Computed values

We ran HSE on C4H16CaCl2N8O4 (P21/c) and found that its calculated band gap is 6.9 eV.
When LiVMo2S6 (lithium vanadium molybdenum sulfide) (P63/mcm) is calculated with r²SCAN, the share of the equilibrium shape on its main form of face is 60 % and the elongation of the equilibrium shape is 1.
When CuC3NH4I (P-1) is calculated with r2SCAN and r2SCAN+rVV10, the highest polar longitudinal frequency is 3161 cm-1.
When the Sr-Ag-In compound SrAg2In (F-43m) is calculated with LDA (VWN) (remark: doubtful), the mean Fermi velocity is 6.066 10⁵ m/s.
We ran r2SCAN+rVV10 on Fm-3m Au(100) on Ccce AuSn4(010) and found that its work of separation is 1.62 J/m², its shortest distance across is 2.88 Å and its contact potential is 0.825 eV.
When a film of rhombohedral CaPtF6(10-11) on orthorhombic GeAsSe(001) is calculated with r2SCAN+rVV10, the work of separation is 0.244 J/m², the shortest distance across is 2.89 Å and the interface dipole is 0.392 eV.
We ran DD-RSH-CAM on Y-site Zr (Zr_Y) in YCuS2 (yttrium copper sulfide) (Pnma) and found that its transition level above valence band (+1/0) is 2.10 eV, its transition level below conduction band (+1/0) is 1.00 eV, its transition level above valence band (0/-1) is 2.92 eV and its transition level below conduction band (0/-1) is 0.18 eV.
We ran r²SCAN on the Fe-Au compound Fe7Au9 (I4/mmm) (remark: not the ground state) and found that its formation energy is 0.2 eV/atom.